Crystal	Space group	Method	Volume of the conventional unit cell (Z = 2) [Å³]	Volume per atom [Å³]
Co2 Cs1 F7	Pbam	DFT (r2SCAN)	301.4	15.07